DFT results

spinel SnInCuS4 (space group Imma), free carriers (electrons) by r2SCAN with spin–orbit coupling (remark: The undoped crystal's own electrons and holes change the coefficient by 10 μV/K or more up to 10¹⁸ per cm³ at 600 K and up to 10¹⁹ at 900 K, and the second set's often at heavier doping and lower temperature too. Those values hang on the gap, and on giving electrons and holes the same relaxation time. r2SCAN usually makes a gap too narrow. HSE06 gives these bands a gap of 1.32 eV) => highest power factor over relaxation time (300 K) 6.8 ×10¹⁰ W/(m K² s), highest power factor over relaxation time (600 K) 18 ×10¹⁰ W/(m K² s), highest power factor over relaxation time (900 K) 30 ×10¹⁰ W/(m K² s)
Mg3CaSi4O12 (space group C2), free carriers (electrons) by HSE06 with spin–orbit coupling => highest power factor over relaxation time (300 K) 2.8 ×10¹⁰ W/(m K² s), highest power factor over relaxation time (600 K) 7.8 ×10¹⁰ W/(m K² s), highest power factor over relaxation time (900 K) 14 ×10¹⁰ W/(m K² s)
lithium tetrafluoroaurate (space group C2/c), mobile holes (h⁺) by r2SCAN with spin–orbit coupling (remark: The holes are so heavy that they may hop rather than move in bands, which the calculation assumes) => highest power factor over relaxation time (300 K) 13 ×10¹⁰ W/(m K² s), highest power factor over relaxation time (600 K) 13 ×10¹⁰ W/(m K² s), highest power factor over relaxation time (900 K) 11 ×10¹⁰ W/(m K² s)
Sr2H3I (space group P-3m1), mobile holes (h⁺) by HSE06 with spin–orbit coupling => highest power factor over relaxation time (300 K) 6.0 ×10¹⁰ W/(m K² s), highest power factor over relaxation time (600 K) 14 ×10¹⁰ W/(m K² s), highest power factor over relaxation time (900 K) 20 ×10¹⁰ W/(m K² s)
InYLa2O6 (space group P2_1/c), free carriers (electrons) by r2SCAN with spin–orbit coupling => highest power factor over relaxation time (300 K) 3.0 ×10¹⁰ W/(m K² s), highest power factor over relaxation time (600 K) 7.1 ×10¹⁰ W/(m K² s), highest power factor over relaxation time (900 K) 9.8 ×10¹⁰ W/(m K² s)
Bi2SmO4Cl (space group P4/mmm), mobile holes (h⁺) by r2SCAN with spin–orbit coupling => highest power factor over relaxation time (with a coefficient of at least 100 microvolt per K, 300 K) 12 ×10¹⁰ W/(m K² s)
Cd2As3I (space group C2/c), free carriers (electrons) by r2SCAN with spin–orbit coupling => highest power factor over relaxation time (300 K) 5.9 ×10¹⁰ W/(m K² s), highest power factor over relaxation time (600 K) 20 ×10¹⁰ W/(m K² s), highest power factor over relaxation time (900 K) 36 ×10¹⁰ W/(m K² s)
LaYO2(O2) (space group Cm), electrons by r2SCAN with spin–orbit coupling => highest power factor over relaxation time (300 K) 13 ×10¹⁰ W/(m K² s), highest power factor over relaxation time (600 K) 30 ×10¹⁰ W/(m K² s), highest power factor over relaxation time (900 K) 36 ×10¹⁰ W/(m K² s)
CaSr2P2 (space group Cmc2_1), free carriers (electrons) by r2SCAN with spin–orbit coupling => highest power factor over relaxation time (300 K) 6.8 ×10¹⁰ W/(m K² s), highest power factor over relaxation time (600 K) 18 ×10¹⁰ W/(m K² s), highest power factor over relaxation time (900 K) 29 ×10¹⁰ W/(m K² s)
SrCa3Sn4O12 (space group Pm), electrons by HSE06 with spin–orbit coupling => highest power factor over relaxation time (300 K) 2.6 ×10¹⁰ W/(m K² s), highest power factor over relaxation time (600 K) 7.2 ×10¹⁰ W/(m K² s), highest power factor over relaxation time (900 K) 13 ×10¹⁰ W/(m K² s)
Ca4SrO5 (space group C2/m), free carriers (electrons) by HSE06 with spin–orbit coupling => highest power factor over relaxation time (300 K) 11 ×10¹⁰ W/(m K² s), highest power factor over relaxation time (600 K) 31 ×10¹⁰ W/(m K² s), highest power factor over relaxation time (900 K) 56 ×10¹⁰ W/(m K² s)
tantalum phosphide (space group I4_1md), free carriers (electrons) by HSE06 with spin–orbit coupling => highest power factor over relaxation time (with a coefficient of at least 100 microvolt per K, 600 K) 80 ×10¹⁰ W/(m K² s)
CdHgTe2 (space group P-4m2), mobile holes (h⁺) by r2SCAN with spin–orbit coupling (remark: The undoped crystal's own electrons and holes change the coefficient by 10 μV/K or more up to 10¹⁸ per cm³ at 300 K, up to 10¹⁹ at 600 K and up to 10¹⁹ at 900 K, and the second set's often at heavier doping and lower temperature too. Those values, of which some even have their sign reversed, hang on the gap, and on giving electrons and holes the same relaxation time. r2SCAN usually makes a gap too narrow. HSE06 gives these bands a gap of 0.45 eV) => highest power factor over relaxation time (with a coefficient of at least 100 microvolt per K, 900 K) 29 ×10¹⁰ W/(m K² s)
InSiS3 (space group P-31m), free carriers (electrons) by r2SCAN with spin–orbit coupling => highest power factor over relaxation time (with a coefficient of at least 100 microvolt per K, 300 K) 1.9 ×10¹⁰ W/(m K² s), highest power factor over relaxation time (with a coefficient of at least 100 microvolt per K, 600 K) 24 ×10¹⁰ W/(m K² s)
ZnSb2 (space group P21/c), electrons by HSE06 with spin–orbit coupling => highest power factor over relaxation time (with a coefficient of at least 100 microvolt per K, 300 K) 12 ×10¹⁰ W/(m K² s)
Sm2SCl4 (space group C2/c), mobile holes (h⁺) by HSE06 => highest power factor over relaxation time (300 K) 14 ×10¹⁰ W/(m K² s), highest power factor over relaxation time (600 K) 19 ×10¹⁰ W/(m K² s), highest power factor over relaxation time (900 K) 21 ×10¹⁰ W/(m K² s)
AlLiB14 (space group Imma), free carriers (electrons) by HSE06 with spin–orbit coupling => highest power factor over relaxation time (300 K) 6.2 ×10¹⁰ W/(m K² s), highest power factor over relaxation time (600 K) 17 ×10¹⁰ W/(m K² s), highest power factor over relaxation time (900 K) 29 ×10¹⁰ W/(m K² s)
Ba2SrTe3 (space group P-3m1), electrons by HSE06 with spin–orbit coupling => highest power factor over relaxation time (300 K) 10 ×10¹⁰ W/(m K² s), highest power factor over relaxation time (600 K) 28 ×10¹⁰ W/(m K² s), highest power factor over relaxation time (900 K) 48 ×10¹⁰ W/(m K² s)
Al2CuAgTe4 (space group I-4), free carriers (electrons) by r2SCAN with spin–orbit coupling => highest power factor over relaxation time (with a coefficient of at least 100 microvolt per K, 300 K) 1.7 ×10¹⁰ W/(m K² s), highest power factor over relaxation time (with a coefficient of at least 100 microvolt per K, 600 K) 47 ×10¹⁰ W/(m K² s)
TeSe5 (space group C2), electrons by r2SCAN with spin–orbit coupling (remark: The undoped crystal's own electrons and holes change the coefficient by 10 μV/K or more up to 10¹⁸ per cm³ at 900 K, and the second set's often at heavier doping and lower temperature too. Those values hang on the gap, and on giving electrons and holes the same relaxation time. r2SCAN usually makes a gap too narrow. HSE06 gives these bands a gap of 1.30 eV) => highest power factor over relaxation time (with a coefficient of at least 100 microvolt per K, 300 K) 3.7 ×10¹⁰ W/(m K² s), highest power factor over relaxation time (with a coefficient of at least 100 microvolt per K, 600 K) 26 ×10¹⁰ W/(m K² s)
strontium molybdate (space group Cmcm), mobile holes (h⁺) by r2SCAN with spin–orbit coupling => highest power factor over relaxation time (300 K) 13 ×10¹⁰ W/(m K² s), highest power factor over relaxation time (600 K) 27 ×10¹⁰ W/(m K² s), highest power factor over relaxation time (900 K) 33 ×10¹⁰ W/(m K² s)
NbLaSr2O6 (space group P2_1/c), free carriers (electrons) by r2SCAN with spin–orbit coupling => highest power factor over relaxation time (300 K) 17 ×10¹⁰ W/(m K² s), highest power factor over relaxation time (600 K) 38 ×10¹⁰ W/(m K² s), highest power factor over relaxation time (900 K) 50 ×10¹⁰ W/(m K² s)